PET-OMat-S (machine-learned potential) predicts that Nb7Ge (I4/mmm) (-3% uniaxial strain along [110]) has a strain energy of 4.616 meV per atom and a σ (uniaxial, tension positive) of -2.757 GPa.